Computed values

According to r²SCAN with HSE06 band edges, S on O's site in Nd(IO3)3 (P21/c) (site 4e at 0.33 0.59 0.88) (remark: further charges may be stable) has a zero-phonon line (ZPL) for electron capture at q = +4 of 3.24 eV, a reorganization energy for electron capture by the q = +4 defect of 0.66 eV, a ⟨ħω⟩ (e⁻ capture, initial q = +4) of 50 meV and an emission linewidth at 300 K for electron capture by the +4 charge state of 0.49 eV. At the r²SCAN with HSE06 band edges level, a vacancy on the Ti sublattice in triclinic CaHfTi2O7 (P-1, triclinic) (site 2i at 0.08 0.48 0.25) shows a zero-phonon line (ZPL) for electron capture at q = 0 of 2.73 eV, a reorganization energy for electron capture by the q = 0 defect of 1.23 eV, a ⟨ħω⟩ (e⁻ capture, initial q = 0) of 62 meV, a Huang–Rhys factor (lower bound) for electron capture in the 0 charge state of 19.7, a classical barrier for nonradiative electron capture in the 0 charge state of 0.46 eV and a peak emission energy E_em for electron capture at charge 0 (if radiative) of 1.50 eV. At the DD-RSH-CAM level, a Ga dopant on a Si site in quartz (SiO2) (P3221, trigonal) (remark: further charges may be stable) shows a zero-phonon line (ZPL) for electron capture at q = 0 of 7.20 eV, a reorganization energy for electron capture by the q = 0 defect of 1.92 eV, a ⟨ħω⟩ (e⁻ capture, initial q = 0) of 84 meV, a Huang–Rhys factor (lower bound) for electron capture in the 0 charge state of 23.0, a classical barrier for nonradiative electron capture in the 0 charge state of 3.62 eV and a peak emission energy E_em for electron capture at charge 0 (if radiative) of 5.28 eV. According to r²SCAN with HSE06 band edges, a native Pb interstitial in triclinic Pb6B10O21 (P-1, triclinic) has an E_ZPL (hole capture, initial charge +1) of 2.39 eV, a relaxation energy for hole capture in charge state +1 of 1.15 eV, an avg. phonon energy (h⁺ capture at q = +1) of 33 meV, a classical activation energy for non-radiative capture of a hole by the defect with charge +1 of 0.33 eV, a vertical emission energy for radiative hole capture by the +1 state of 1.23 eV and a free-to-bound emission linewidth at 300 K (hole capture in charge state +1) of 0.61 eV.